Within HSE06, Mg2CdP2 (P3m1) is found to have a calculated band gap of 1.4 eV. Ta3W3Al2 (R32) was studied in PBEsol, where its calculated band gap equals 0.0 eV. BiSbI6 (R3) was studied in r²SCAN+D3(BJ), where its calculated band gap equals 2.4 eV. WB3P5 (P3m1) was studied in r2SCAN, where its calculated band gap equals 0.5 eV.